Simulation summary

CoCuFeS₄Zn (P222₁, no. 17)
functional: r²SCAN+rVV10
density: 4.25 g/cm³
energy above competing phases: 19 meV/atom
cohesive energy: 4.12 eV/atom

stannite Cu₂HgSnTe₄
functional: DFT-r2SCAN
density: 6.56 g/cm³
energy above competing phases: 0 meV/atom
cohesive energy: 2.76 eV/atom
states at Fermi level: 0.03 per eV per atom
experiment: density 6.76 g/cm³ (stannite, 300 K, X-ray)

Ti3Ag2 (I4/mmm)
functional: DFT-r2SCAN
density: 6.96 g/cm³
energy above competing phases: 46 meV/atom
cohesive energy: 3.96 eV/atom
states at Fermi level: 0.72 per eV per atom

In₃Se₄Te₃W₂ (P-6, no. 174)
functional: r²SCAN+rVV10
density: 7.00 g/cm³
energy above competing phases: 109 meV/atom
cohesive energy: 3.98 eV/atom

BaN₃NbSn (P2₁/c, no. 14)
functional: DFT-r2SCAN
density: 6.23 g/cm³
energy above competing phases: 31 meV/atom
cohesive energy: 5.21 eV/atom

B₆Fe₈Ni₁₂V₃ (Fm-3m, no. 225)
functional: DFT-r2SCAN
density: 7.87 g/cm³
cohesive energy: 5.21 eV/atom
states at Fermi level: 0.664 per eV per atom

Hf₀.₇₃Al₀.₂₇O₁.₈₇ glass
functional: r²SCAN+rVV10
remark: a learned potential made the glass
density: 8.130 g/cm³
Young's modulus: 154.671 GPa
mean coordination of the cations: 5.967
mean bond length: 2.044 Å
formation energy: -3.598 eV/atom

Ca₃Ge₃Pt₂ (Cmcm, no. 63)
functional: DFT-PBEsol
density: 7.35 g/cm³
energy above competing phases: 9 meV/atom
states at Fermi level: 0.51 per eV per atom

Co₄HfY (F-43m, no. 216)
functional: DFT-r2SCAN
density: 9.65 g/cm³

BaMg5Bi4 (P-3m1)
functional: r²SCAN+rVV10
density: 5.93 g/cm³
energy above competing phases: 7 meV/atom
cohesive energy: 2.69 eV/atom

yttrium hafnium zirconium oxynitride glass (Y₀.₆₇Hf₀.₂₆Zr₀.₀₇O₀.₇₆₄N₀.₆)
functional: r²SCAN+rVV10
remark: a learned potential made the glass
density: 6.264 g/cm³
Young's modulus: 113.878 GPa
mean coordination of the cations: 5.631
mean bond length: 2.254 Å
formation energy: -2.824 eV/atom

O₅V₃ (Cc, no. 9)
functional: r²SCAN+U
density: 4.69 g/cm³
experiment: O5V3 (Magnéli phase, P2/c): density 4.76 g/cm³

silicon lanthanum boron oxynitride glass (Si₀.₇₁La₀.₂B₀.₀₉O₁.₅₆₅N₀.₁₉₃)
functional: r²SCAN+rVV10
remark: a learned potential made the glass
density: 3.370 g/cm³
Young's modulus: 76.609 GPa
mean coordination of the cations: 4.505
mean bond length: 1.910 Å
formation energy: -2.869 eV/atom

In₂Pd₃S₂ (R-3m, no. 166)
functional: DFT-r2SCAN
density: 7.67 g/cm³
energy above competing phases: 66 meV/atom
cohesive energy: 3.83 eV/atom
states at Fermi level: 0.37 per eV per atom

ordered Ta₀.₅Nb₂.₅Ru (I4/mmm, no. 139)
functional: DFT-r2SCAN
density: 10.43 g/cm³
mean distance to the nearest neighbour: 2.785 Å
lattice constant a: 4.553 Å
lattice constant c: 13.02 Å
mean distance from Ta to its 8 nearest neighbours: 2.822 Å
mean distance from Nb to its 8 nearest neighbours: 2.803 Å

C₅Ge₂Sn₉ (R3m, no. 160)
functional: DFT-r2SCAN
density: 6.470 g/cm³
mean distance to the nearest neighbour: 2.277 Å
lattice constant a: 3.251 Å
lattice constant c: 107.1 Å
mean distance from the Sn site to its first shell of neighbours: 2.668 Å